crystal  symmetry  theory  remark  result
monoclinic CrTcF<sub>8</sub>  C2/c, no. 15  DFT (r2SCAN)  -  unit-cell volume 503.6 Å³; number of formula units Z 4
Ca2BN2F  Pnma  r2SCAN+D4  -  cell volume (Z = 4) 329.2 Å³
hexagonal Eu<sub>2</sub>Ir<sub>2</sub>I  P-6m2, no. 187  DFT (r2SCAN)  -  cell volume (Z = 1) 141.2 Å³
Cd3 S1 Se1 Te1  Imm2, #44  Stillinger-Weber (force field)  -  volume of the conventional unit cell (Z = 2) 343.7 Å³
Sc4Nb4F27  I4/mmm  DFT (r2SCAN)  -  cell volume (Z = 2) 1068 Å³
hcp Mg  -  revPBE  -  conventional cell volume 46.84 Å³; number of atoms in the cell 2
cubic Mn<sub>3</sub>RhN  Pm-3m, no. 221  DFT (r2SCAN)  doubtful: a missing or small moment may come from starting with too little spin, or none  cell volume V 51.67 Å³; number of atoms in the cell 5
tetragonal Cs<sub>8</sub>Pt  I4/m, no. 87  DFT (r2SCAN)  -  unit cell volume 1691 Å³; number of atoms in the cell 18
monoclinic AlSiNSeF<sub>2</sub>  Pm, no. 6  r2SCAN+rVV10  -  volume of the conventional unit cell 726.7 Å³; number of formula units Z 8
Ge4SSe2Te  Pm  rev-vdW-DF2  -  unit cell volume (8 atoms) 192.8 Å³
tetragonal PdAg<sub>3</sub>  I4/mmm, no. 139  vdW-DF3-opt2  -  cell volume V (Z = 2) 132.3 Å³
monoclinic LiAgF<sub>4</sub>  C2/c, no. 15  DFT (r2SCAN)  -  unit cell volume 287.0 Å³; number of atoms in the cell 24
orthorhombic Ir<sub>2</sub>NiRuAl<sub>4</sub>  Cmmm, no. 65  SevenNet-0 (machine-learned potential)  -  unit cell volume 213.0 Å³; number of formula units Z 2
half-Heusler LiMgN  -  PET-OMAD-S (machine-learned potential)  -  unit-cell volume (Z = 4) 123.0 Å³; volume per atom 10.25 Å³
Y<sub>3</sub>Al<sub>5</sub>O<sub>12</sub> garnet  -  hybrid DFT (HSE06)  -  cell volume V (Z = 8) 1725 Å³
NbRh3  Pm-3m  OFR2  -  conventional cell volume 57.24 Å³; number of atoms in the cell 4
rhombohedral Bi<sub>4</sub>SeTe<sub>5</sub>  R-3m, no. 166  GFN1-xTB (tight binding)  -  unit cell volume (hexagonal axes) 880.6 Å³; number of formula units Z 3
hexagonal La<sub>7</sub>Ni<sub>3</sub>  P6<sub>3</sub>mc, no. 186  DFT (r2SCAN)  -  cell volume (20 atoms) 569.0 Å³
tetragonal BaRu<sub>2</sub>SiP  I4mm, no. 107  DFT-PBEsol  -  cell volume V 192.8 Å³; number of atoms in the cell 10
orthorhombic CdHgBr<sub>2</sub>I<sub>2</sub>  Pmm2, no. 25  PBE+D3(BJ)  -  cell volume V 219.7 Å³; number of formula units Z 1
hexagonal IrCu  P-6m2, no. 187  DFT (r2SCAN)  -  volume of the conventional unit cell 26.47 Å³; number of formula units Z 1; volume per atom 13.24 Å³
tetragonal Mg<sub>2</sub>SeTe  I-42d, no. 122  DFT-PBEsol  -  conventional cell volume (16 atoms) 472.6 Å³
antifluorite Li2S  Fm-3m  hybrid DFT (HSE06)  -  unit cell volume (12 atoms) 183.6 Å³
tetragonal HfCuSiAs  P4/nmm, no. 129  MACE-MPA-0 (machine-learned potential)  -  unit cell volume 128.1 Å³; number of atoms in the cell 8; volume per atom 16.01 Å³
tetragonal Sc<sub>4</sub>RuAg<sub>3</sub>  P4/mmm, no. 123  revTPSS  -  cell volume (8 atoms) 149.1 Å³
monoclinic HfZrSiGe  Pm, no. 6  DFT-PBEsol  -  cell volume V (8 atoms) 139.7 Å³
monoclinic YP<sub>5</sub>  P2<sub>1</sub>/m, no. 11  hybrid DFT (HSE06)  -  volume of the unit cell 242.8 Å³; number of atoms in the cell 12; volume per atom 20.23 Å³
monoclinic Zn<sub>2</sub>Bi<sub>2</sub>O<sub>7</sub>  C2/m, no. 12  DFT-PBEsol  -  unit cell volume 319.6 Å³; number of atoms in the cell 22
triclinic Sb<sub>8</sub>O<sub>8</sub>BrCl<sub>3</sub>F<sub>4</sub>  P1, no. 1  r2SCAN+rVV10  -  volume of the unit cell (Z = 1) 460.1 Å³
trigonal LiInSe<sub>2</sub>  P3m1, no. 156  MACE-MPA-0 (machine-learned potential)  -  unit cell volume (Z = 1) 108.6 Å³
orthorhombic BaPrSn<sub>2</sub>S<sub>6</sub>  Pmc2<sub>1</sub>, no. 26  DFT (r2SCAN)  -  unit-cell volume (Z = 4) 984.8 Å³
HfPt5  P2/m  DFT (r2SCAN)  -  unit-cell volume 95.30 Å³; number of formula units Z 1